First-principles data

monoclinic V2Ti2CN [C2/m, No. 12] was studied in r2SCAN, where its conventional cell volume (24 atoms) equals 281.0 Å³.

Within SevenNet-0 (machine-learned potential), rhombohedral Cd3Pb2Se3Te2 [R3m, No. 160] is found to have a conventional cell volume (hexagonal axes) of 1080 Å³ and a number of formula units Z of 3.

Within r2SCAN, rhombohedral Mg5SiAs2 [R-3m, No. 166] is found to have a conventional cell volume (hexagonal axes, 24 atoms) of 508.8 Å³ and a volume per atom of 21.20 Å³.

Within r2SCAN, monoclinic BeRe2Si3 [C2, No. 5] is found to have a conventional cell volume of 147.1 Å³ and a number of formula units Z of 2.

Within r2SCAN, Ba3Te2O9 [P63/mmc] is found to have a conventional cell volume (28 atoms) of 456.4 Å³.

Within PBEsol, tetragonal TaTiGe2 [P4/mmm, No. 123] is found to have a conventional cell volume (4 atoms) of 63.22 Å³.

Within GFN1-xTB (tight binding), tetragonal Sn3Si [P-4m2, No. 115] is found to have a conventional cell volume (4 atoms) of 122.5 Å³.

monoclinic MoBi2O6 [P21/c, No. 14] was studied in PBE+U, where its conventional cell volume equals 2271 Å³, its number of formula units Z equals 16 and its volume per atom equals 15.77 Å³.

rhombohedral GaAl3Ca2B4O14 [R3, No. 146] was studied in r2SCAN, where its conventional cell volume (hexagonal axes) equals 955.1 Å³, its number of atoms in the cell equals 72 and its volume per atom equals 13.26 Å³.

Within optB88-vdW, tetragonal Mg3SnO4 [P-4m2, No. 115] is found to have a conventional cell volume of 113.5 Å³ and a number of formula units Z of 1.

cubic Bi4Ni3Tb3 [I-43d, No. 220] was studied in PBE, where its conventional cell volume (Z = 4) equals 917.2 Å³ and its volume per atom equals 22.93 Å³.

Within PBE0, LiBH4 [Pnma] is found to have a conventional cell volume of 209.5 Å³ and a number of atoms in the cell of 24.

rhombohedral Lu8O8H5F3 [R3m, No. 160] was studied in r2SCAN, where its conventional cell volume (hexagonal axes) equals 864.5 Å³, its number of atoms in the cell equals 72 and its volume per atom equals 12.01 Å³.

Within r2SCAN, Ti6CuAl [Pm-3] is found to have a conventional cell volume of 127.7 Å³ and a number of atoms in the cell of 8.

Within PET-MAD-S 1.6 (machine-learned potential), rhombohedral Nb5C2Ge2Sn [R3m, No. 160] is found to have a conventional cell volume (hexagonal axes, Z = 3) of 537.5 Å³.

monoclinic Sc5O6 [C2/m, No. 12] was studied in r2SCAN, where its conventional cell volume equals 254.5 Å³, its number of atoms in the cell equals 22 and its volume per atom equals 11.57 Å³.

Within PET-OMat-S (machine-learned potential), trigonal Al7Zn2 [P-31m, No. 162] is found to have a conventional cell volume of 145.9 Å³ and a number of atoms in the cell of 9.

Fr2AsOF5 [I4mm] was studied in PET-MAD-S 1.6 (machine-learned potential), where its conventional cell volume equals 380.1 Å³ and its number of formula units Z equals 2.

tetragonal AgRhZr4 [P4/mmm, No. 123] was studied in r2SCAN, where its conventional cell volume equals 122.1 Å³ and its number of formula units Z equals 1.

Within r2SCAN+rVV10, trigonal NbSeS [P-3m1, No. 164] is found to have a conventional cell volume (6 atoms) of 125.9 Å³.

Within r2SCAN, tetragonal Cd4Pt2Sr [P42/mnm, No. 136] is found to have a conventional cell volume of 307.0 Å³ and a number of formula units Z of 2.

Within r2SCAN, MgTaRuPt [F-43m] is found to have a conventional cell volume (Z = 4) of 250.0 Å³ and a volume per atom of 15.63 Å³.

NaLi3PtO4 [P1] was studied in MACE-MPA-0 (machine-learned potential), where its conventional cell volume (18 atoms) equals 214.6 Å³.

orthorhombic ZnMgY2Cs2Se6 [Amm2, No. 38] was studied in r2SCAN, where its conventional cell volume equals 749.2 Å³, its number of atoms in the cell equals 24 and its volume per atom equals 31.22 Å³.

HfPtZn [Cmcm] was studied in r2SCAN, where its conventional cell volume equals 204.4 Å³ and its number of atoms in the cell equals 12.

Within r2SCAN, TiSe [Pnma] is found to have a conventional cell volume of 141.7 Å³ and a number of formula units Z of 4.

rhombohedral K2NiO6H6 [R-3, No. 148] was studied in PBE, where its conventional cell volume (hexagonal axes, 45 atoms) equals 452.7 Å³.

monoclinic InK3F7 [Cm, No. 8] was studied in r2SCAN, where its conventional cell volume (Z = 2) equals 376.0 Å³.

Within r2SCAN, tetragonal Ni3Fe7 [P4/mmm, No. 123] is found to have a conventional cell volume (10 atoms) of 114.9 Å³.

Within r2SCAN, Dy2ThGa4 [Immm] is found to have a conventional cell volume of 323.1 Å³ and a number of formula units Z of 2.

orthorhombic Zn2MgSe3 [Cmc21, No. 36] was studied in r2SCAN, where its conventional cell volume (Z = 4) equals 572.9 Å³ and its volume per atom equals 23.87 Å³.

Within revPBE+D3, zinc-blende CdTe [F-43m] is found to have a conventional cell volume (8 atoms) of 273.0 Å³.